Simulation summary

tetragonal beryllium arsenide BeAs₂ in No. 98 / r²SCAN / maximum eigenvalue of the hole effective-mass tensor: 0.26 mₑ / vertical energy spacing from the valence band edge to the next band below: 1.18 eV / smallest separation ΔE_min to the next band for near-edge hole states: 0.89 eV / depth of the highest opposite-spin valence state below the valence band maximum: 0.00 eV